We ran DFT-PBE on orthorhombic tridymite (SiO2) [C2221] and found that its cell volume V is 375.5 Å³ and its number of formula units Z is 8.

We ran DFT-r2SCAN on Y2CuAu [Fm-3m] and found that its conventional cell volume (Z = 4) is 352.3 Å³ and its volume per atom is 22.02 Å³.

When Ba3MnSbF5 [P4/nmm] is calculated with DFT-PBEsol, the unit cell volume is 415.2 Å³ and the number of atoms in the cell is 20.

We ran DFT-PBEsol on YRh3C [Pm-3m] and found that its cell volume V is 70.01 Å³ and its number of atoms in the cell is 5.